Q: What does DFT (PBEsol) give for Be1 Ir2 Si1 (space group #225)?
A: The logarithmically averaged phonon energy ħω_log is 12.0 meV and the λ$_{ep}$⟨(ħω)²⟩ is 98 meV².

Task: estimate the an independent-particle absorption spectrum (r²SCAN, shifted to HSE06's gap) result for BaSbClF6 (space group R3m) (remark: by direct transitions alone, 0.22 eV above the indirect gap).
Answer: absorption onset (α = 1 μm⁻¹) 4.48 eV

Task: estimate the HSE06 hybrid DFT result for Br1 Cl2 Li3 (space group #164).
Answer: formation energy -1.84 eV per atom

Task: estimate the DFT (PBE) result for B2 Lu2 Pu1 (space group #187).
Answer: magnetization M 0.00 μB per atom